Ba₄MgO₅ in I4/m by r2SCAN+U -> total spin moment 0.00 μB per formula unit
As₂CuLaZn in P3m1 by r2SCAN+rVV10 -> magnetic moment 0.00 μB/formula unit